DFT results

LaMnTeO6 (space group C2/c), (011) surface, ending in 2 O over 2 O and MnTe by r²SCAN+U => local magnetic moment of the topmost Mn atoms 3.19 Bohr magnetons